At the r²SCAN level, Hg(OH)F [P212121] shows an electron density-of-states effective mass of 0.59 m0, a CB effective density of states at 300 K of 1.1e+19 cm^-3, a gap to the next-higher conduction band of 2.80 eV, an effective mass (holes) of 2.1 m0, a valence band DOS mass of 4.0 m0 and a valence-band effective DOS at 300 K of 2e+20 cm^-3.
According to r2SCAN+U, MnCrAsO6 [P42nm] has a mean force-constant self-term for Mn of 449 N/m, a mean force-constant self-term for Cr of 398 N/m, a mean force-constant self-term for As of 485 N/m and a mean force-constant self-term for O of 282 N/m.
According to r2SCAN shifted to the HSE06 gap, RbOH [Cmc21] has a refractive index na at 589 nm of 1.58, a refractive index at 589 nm for light polarized along b of 1.59 and a RI at 589 nm (along c) of 1.58.
At the r2SCAN+rVV10 shifted to the HSE06 gap level, K3SbSeS3 [R3c] shows a n(0) of 2.05, a high-frequency dielectric constant ε∞ of 4.21, a n at 589 nm of 2.15, a double refraction at long wavelengths of 0.064, a Δn at 589 nm of 0.087 and a V-number of 13.